Calculated properties

r²SCAN run on Sn3Ni2Fe (space group Cmmm) finished: unit cell volume = 210.1 Å³, number of formula units Z = 2
GGA-PBEsol run on L12 Co3Ti (space group Pm-3m) finished: cell volume V = 44.51 Å³, number of formula units Z = 1